DFT results

Compound; Space group; Functional; Result
Zr₃Mo₃BP₂; P6̄2m, no. 189; r2SCAN; "rms group velocity of electrons at the Fermi energy 2.25 10⁵ m/s; plasma frequency anisotropy ωp,max/ωp,min 1.36"
Ba₂Sr₃Ge₃ (barium strontium germanide); I4cm, no. 108; r2SCAN; rms group velocity of electrons at the Fermi energy 2.34 10⁵ m/s
Fe-Rh-Pd compound Fe₂RhPd; I4/mmm, no. 139; r2SCAN; "rms group velocity of electrons at the Fermi energy 2.68 10⁵ m/s; ω_p²(majority spin) − ω_p²(minority spin) 0.0 eV²"
Li13Pb3; R-3m; r2SCAN; "rms group velocity of electrons at the Fermi energy 5.17 10⁵ m/s; intermediate-to-minimum plasma frequency ratio 1.3"
Pd-Al compound Pd₅Al₃; Pbam, no. 55; r2SCAN; rms group velocity of electrons at the Fermi energy 4.78 10⁵ m/s
Ta-Pt compound TaPt₃; Pmma, no. 51; r2SCAN; rms group velocity of electrons at the Fermi energy 3.49 10⁵ m/s
YCoAl2; Cmcm; r2SCAN; rms group velocity of electrons at the Fermi energy 3.46 10⁵ m/s
Sr₂YCu₃O₇ (strontium yttrium copper oxide); Pmmm, no. 47; r2SCAN; rms group velocity of electrons at the Fermi energy 3.85 10⁵ m/s
Pd-Mn-In compound Pd₂MnIn; Fm3̄m, no. 225; r2SCAN; rms group velocity of electrons at the Fermi energy 9.11 10⁵ m/s
VFeP; Pnma; r2SCAN; rms group velocity of electrons at the Fermi energy 1.06 10⁵ m/s
Hf3Sb; I-4; r2SCAN; rms group velocity of electrons at the Fermi energy 1.79 10⁵ m/s
NaWO₃ (sodium tungsten oxide); Im3̄, no. 204; r2SCAN; rms group velocity of electrons at the Fermi energy 8.12 10⁵ m/s
Ba₃Sr₂Ge₃ (barium strontium germanide); Ima2, no. 46; r2SCAN; rms group velocity of electrons at the Fermi energy 2.87 10⁵ m/s
Rh₄Ge₃Te₅; R3, no. 146; r2SCAN; rms group velocity of electrons at the Fermi energy 2.43 10⁵ m/s
Rh-Sn compound Rh₃Sn₄; I4₁/a, no. 88; r2SCAN; rms group velocity of electrons at the Fermi energy 3.40 10⁵ m/s
La₃Cd₂C (lanthanum cadmium carbide); P4₁32, no. 213; r2SCAN; rms group velocity of electrons at the Fermi energy 2.32 10⁵ m/s
Mo2Ni3Ga8; I-43d; r2SCAN; rms group velocity of electrons at the Fermi energy 1.53 10⁵ m/s
Nb₈S (niobium sulfide); Amm2, no. 38; r2SCAN; "rms group velocity of electrons at the Fermi energy 3.83 10⁵ m/s; plasma frequency anisotropy ωp,max/ωp,min 2.56"
Th₃Cd₂C (thorium cadmium carbide); Cmmm, no. 65; r2SCAN; rms group velocity of electrons at the Fermi energy 4.62 10⁵ m/s
Li₂CdSb (lithium cadmium antimonide); Fm3̄m, no. 225; r2SCAN; rms group velocity of electrons at the Fermi energy 11.70 10⁵ m/s
Ta₂FeH₂ (tantalum iron hydride); I4/mmm, no. 139; r2SCAN; rms group velocity of electrons at the Fermi energy 3.69 10⁵ m/s
Ba₆AlSi₅ (barium aluminum silicide); Amm2, no. 38; r2SCAN; rms group velocity of electrons at the Fermi energy 3.46 10⁵ m/s
Y-Ru-Ga compound YRuGa; Pnma, no. 62; r2SCAN; rms group velocity of electrons at the Fermi energy 3.17 10⁵ m/s
CaRh₂B₂ (calcium rhodium boride); Fddd, no. 70; r2SCAN; rms group velocity of electrons at the Fermi energy 4.42 10⁵ m/s
Li-Au-Ga compound LiAu₂Ga; P4/mmm, no. 123; r2SCAN; rms group velocity of electrons at the Fermi energy 11.48 10⁵ m/s
ThMn12-type TiBe₁₂; -; r2SCAN; "rms group velocity of electrons at the Fermi energy 6.30 10⁵ m/s; plasma frequency anisotropy ωp,max/ωp,min 1.49"